Simulation summary

Task: estimate the r²SCAN and r²SCAN+rVV10 result for orthorhombic Ba2BiMgSb (Cmc21, no. 36).
Answer: largest linear electro-optic coefficient 2.21 pm/V, largest product of the cubed refractive index and the Pockels coefficient 60.4 pm/V and largest electro-optic n³r normalised to the permittivity along the field 3.96 pm/V